## zinc-blende SZn, +2.4% biaxial strain in the (001) plane, other dimensions held
DFT-PBE results
minimum optical phonon frequency ω_min at the Γ point (imaginary modes negative): 241.4 1/cm

## L12 Pt3In (Pm-3m), -1% biaxial strain in the (001) plane
DFT-PBEsol results
ρ(300 K): 19.5 μΩ cm

## cubic Cl6Cs2InLa (Fm-3m)
DFT-r2SCAN results
net spin moment: 0.00 μB/atom

## Cs2SiH2Br4 (P4/mmm)
G0W0 with the Bethe-Salpeter equation (from r2SCAN) results
remark: estimated for the indirect exciton, with the direct one at 5.06 eV
calculated optical band gap (G0W0-BSE): 4.84 eV

## wurtzite OZn (P63mc), at 2 GPa
PBE+D3(BJ) results
hole conductivity effective mass (directional harmonic mean): 0.445 mₑ
measured: OZn (P63mc) at ambient pressure: hole mass = 0.59 m_e (overall value)

## rhombohedral Ca6Ni7 (R-3m)
DFT-r2SCAN results
remark: the magnetic order is undecided
largest site-resolved magnetic moment: 0.30 μB
μ_0M_s: 0.02 T
absolute spin polarisation at the Fermi level: 15 %
energy gain of the FM state over the most stable alternative spin configuration: 0.0 meV per magnetic atom

## hexagonal I3NaY (P6322)
r2SCAN+rVV10 results
volumetric mass density: 4.41 g/cc
energy above the lowest-energy combination of other phases: 80 meV atom⁻¹
E_coh: 3.37 eV per atom
density of states at the Fermi level: 0.34 per eV per atom

## NiRh3Be3 (R-3)
DFT-r2SCAN results
volumetric mass density: 8.80 g/cc
energy above the lowest-energy combination of other phases: 38 meV atom⁻¹
E_coh: 5.13 eV per atom
density of states at the Fermi level: 0.44 per eV per atom

## triclinic F4O3S2 (P1)
r2SCAN+D4 results
volumetric mass density: 2.53 g/cc
energy above the lowest-energy combination of other phases: 111 meV atom⁻¹

## tetragonal Br4SeW (I4)
r2SCAN+D4 with independent particles and r2SCAN+D4's gap results
ε∞ (IPA): 6.38
variation of the optical absorption onset with polarisation: 0.03 eV

## zinc-blende BP (F-43m)
PET-OMAD-S (machine-learned potential) results
Vickers hardness (empirical model): 20.18 GPa
polycrystalline P-wave velocity: 10.60 km s⁻¹
transverse acoustic velocity vT in polycrystalline form: 6.666 km s⁻¹
Debye temperature (elastic): 967.0 K
measured: Knoop hardness = 3200 kgf/mm², or 31.38 GPa (cubic, 298 K), Debye temperature = 985 K

## tetragonal Hf2Hg (I4/mmm)
DFT-r2SCAN results
line resistivity at 8 nm linewidth and 300 K (square cross-section, r2SCAN): 57.0 μΩ cm

## trigonal ordered Ge0.75Si0.25 (P3m1), -3% biaxial strain in the (0001) plane
DFT-r2SCAN results
mean atomic volume: 20.9 Å^3/atom

## trigonal Al3In3N5P (P3m1), +0.75% biaxial strain in the (0001) plane
r2SCAN0 results
calculated minimum direct energy gap: 0.683 eV

## tetragonal NaORb (P4/nmm)
PBEsol, at 300 K with vibrations results
finite-temperature volume V at 300 K (DFT-PBEsol, vibrations included): 18.36 Å^3/atom

## Li3UO4 (I4/mmm)
DFT-PBE results
E_f: -2.58 eV per atom

## trigonal MnMo2O7 (P312)
DFT-r2SCAN results
volumetric mass density: 3.22 g/cc
energy above the lowest-energy combination of other phases: 56 meV atom⁻¹
E_coh: 5.51 eV per atom

## cubic Ag2CuF6Na (Fm-3m)
DFT-r2SCAN results
calculated band-gap energy: 1.40 eV

## orthorhombic INbO2 (Pnma)
r2SCAN+rVV10, an upper bound results
stabilisation energy of the polar phase relative to the non-polar reference: 0.0 meV atom⁻¹
polarization switching barrier: 0.0 meV atom⁻¹

## hexagonal GaInP2Sr (P63mc)
r2SCAN, averaged at 300 K results
average hole effective mass: 0.19 mₑ

## monoclinic BaFe2S2Se2 (Cm)
r2SCAN linear response, mean field results
molecular-field Néel point from a linear-response calculation: 2018 K

## β-SrCN2 (R-3m)
PET-OMAD-S (machine-learned potential) results
average lattice thermal conductivity at 300 K: 9.350 W m⁻¹ K⁻¹
lattice thermal conductivity κ⊥ (normal to c) at 300 K: 9.286 W m⁻¹ K⁻¹
κL along the c axis at 300 K: 9.478 W m⁻¹ K⁻¹
orientation-averaged phonon thermal conductivity at 300 K for isotopically pure material: 9.388 W m⁻¹ K⁻¹

## body-centered cubic Na
DFT-r2SCAN results
ρ(300 K): 3.0 μΩ cm
measured: resistivity = 4.29 μΩ cm

## Pb2SnBrF5 (Cm)
r2SCAN+rVV10 results
net spin moment: 0.00 μB/atom

## BaAl2O4 (Ama2)
the RPA on formation and cohesion (on PBEsol's orbitals) results
RPA formation energy: -3.33 eV per atom
cohesive energy in the random-phase approximation: 5.87 eV per atom
measured: BaAl2O4 (P63): formation enthalpy = -2327.6 kJ/mol (298 K)

## rhombohedral AlAsBN (R3m), -3% biaxial strain in the (0001) plane
revPBE results
mean atomic volume: 12.2 Å^3/atom

## trigonal Ge5Sn7 (P3m1)
DFT-PBE results
minimum optical phonon frequency ω_min at the Γ point (imaginary modes negative): 25.60 1/cm

## orthorhombic HfK2O3 (Immm)
DFT-r2SCAN results
mean atomic volume: 14.7 Å^3/atom

## hexagonal AuBaLi (P-6m2)
DFT-PBE results
volumetric mass density: 6.42 g/cc
energy above the lowest-energy combination of other phases: -7 meV atom⁻¹
E_coh: 2.72 eV per atom
density of states at the Fermi level: 0.40 per eV per atom

## LT-Mo2O8Zr
DFT-r2SCAN results
energy gain on self-trapping of an excess electron: 0.44 eV
electron polaron level below the CBM: 1.56 eV
Mo-centered electron polaron level depth: 1.56 eV

## cubic Al2Au (Fm-3m), on the lattice of PtAl2
DFT-PBE results
calculated band-gap energy: 0.00 eV
measured: unstrained Al2Au (Fm-3m): band gap = 0 eV (a metal, no gap)

## orthorhombic B2CeIrPt (Fdd2)
DFT-PBE results
largest site-resolved magnetic moment: 0.65 μB
μ_0M_s: 0.11 T
absolute spin polarisation at the Fermi level: 18 %
energy gain of the FM state over the most stable alternative spin configuration: 0.0 meV per magnetic atom